Simulation summary

Co₂HfY in P4/mmm
functional: DFT-r2SCAN
EFG Vzz (Y): -4.86 ×10²¹ V/m²
(Vxx − Vyy)/Vzz at the Y site: 0.00
EFG Vzz (Hf): 8.32 ×10²¹ V/m²
(Vxx − Vyy)/Vzz at the Hf site: 0.00
magnitude of the Hf quadrupole coupling constant: 678 MHz
Hf NQR frequency ν_NQR (highest line): 145 MHz